Computed values

compound & symmetry & functional & unit cell volume [Å³] & number of atoms in the cell \\
\hline
orthorhombic CdPb$_3$Te$_2$S$_2$ & Pmmm, No. 47 & DFT-r2SCAN & 236.4 & 8 \\